First-principles data

orthorhombic BeSiN2 / r2SCAN / EST(h⁺) 0.15 eV / ε_STH − ε_VBM 1.29 eV